Computed values

Task: estimate the HSE06 hybrid DFT result for ThRh2B2C [I4/mmm] (remark: doubtful: it includes the strain energy of another functional's geometry).
Answer: ΔE_f -0.83 eV/atom

Q: What does HSE06 hybrid DFT give for Nb3VN4 [P3m1] (remark: doubtful: it includes the strain energy of another functional's geometry)?
A: The ΔE_f is -0.80 eV/atom.